According to SevenNet-0 (machine-learned potential), RuIr (space group P-6m2) has a unit cell volume of 28.51 Å³, a number of formula units Z of 1 and a volume per atom of 14.25 Å³.
At the SevenNet-0 (machine-learned potential) level, HfZrTaN3 (space group C2) shows a cell volume (Z = 2) of 139.0 Å³.
According to r2SCAN+rVV10, Sr6RhBi2 (space group P21/c) has a unit-cell volume of 712.8 Å³ and a number of formula units Z of 2.
At the r²SCAN level, Au7Ag2In2 (space group C2/m) shows a volume of the unit cell (22 atoms) of 424.9 Å³ and a volume per atom of 19.31 Å³.
According to LDA, Ag3IBr2 (space group P-3m1) has a volume of the conventional unit cell (Z = 1) of 141.6 Å³.
According to PBE+rVV10L, 2H-TaS2 (space group P63/mmc) has a volume of the unit cell of 119.4 Å³, a number of formula units Z of 2 and a volume per atom of 19.90 Å³.
According to PBE, CaPb (space group P4/mmm) has a unit cell volume of 60.60 Å³, a number of atoms in the cell of 2 and a volume per atom of 30.30 Å³.
According to PBE, B2 MnPd (space group Pm-3m) has a conventional cell volume of 29.98 Å³, a number of formula units Z of 1 and a volume per atom of 14.99 Å³.
At the PBE level, GaYBi2 (space group P3m1) shows a cell volume of 157.5 Å³ and a number of atoms in the cell of 4.
According to PET-OMAD-S (machine-learned potential), NbIrSi (space group Pnma) has a unit-cell volume of 175.6 Å³ and a number of atoms in the cell of 12.
At the rev-vdW-DF2 level, CrNbSe4 (space group P2/m) shows a cell volume (Z = 1) of 126.6 Å³.
At the PBEsol level, ordered Ta0.75Nb0.25Pd2 (space group Immm) (remark: doubtful: it relaxed to a cell whose proportions differ from the given one's by over 8%) shows a unit cell volume (24 atoms) of 372.9 Å³ and a volume per atom of 15.54 Å³.
According to SevenNet-0 (machine-learned potential), InBiTa2O8 (space group P-1) has a cell volume (24 atoms) of 315.6 Å³ and a volume per atom of 13.15 Å³.
At the r²SCAN level, CaIn2SnBi2 (space group Pmc21) shows a volume of the conventional unit cell of 369.4 Å³ and a number of atoms in the cell of 12.
At the rigid-ion Morse (force field) level, titanium(IV) oxide(H) shows a unit-cell volume (24 atoms) of 312.6 Å³.
According to r²SCAN, HgSb3 (space group I4/mmm) has a volume of the unit cell (Z = 2) of 214.0 Å³ and a volume per atom of 26.75 Å³.
At the r²SCAN level, Cd2Pb2SeS3 (space group C2) shows a conventional cell volume (16 atoms) of 384.5 Å³.
According to r²SCAN, Re4C2N (space group P63/mmc) has a cell volume (Z = 2) of 149.1 Å³.
According to LDA, wurtzite cadmium(II) telluride (space group P63mc) has a conventional cell volume of 133.9 Å³ and a number of formula units Z of 2.
At the revTPSS level, SrSi2-type barium silicide shows a volume of the conventional unit cell of 300.6 Å³ and a number of formula units Z of 4.
According to PBEsol, Hf2Zr3O10 (space group R-3m) has a unit cell volume (hexagonal axes) of 482.5 Å³, a number of atoms in the cell of 45 and a volume per atom of 10.72 Å³.
At the PET-OMat-S (machine-learned potential) level, Pt6CoNiSi8 (space group Cm) shows a unit-cell volume (32 atoms) of 463.9 Å³ and a volume per atom of 14.50 Å³.
According to PBE, Al2PSb (space group P3m1) has a cell volume V of 100.9 Å³ and a number of formula units Z of 1.
At the PBEsol level, Ti3Co2RuSi3 (space group Cm) shows a unit cell volume of 264.6 Å³, a number of formula units Z of 2 and a volume per atom of 14.70 Å³.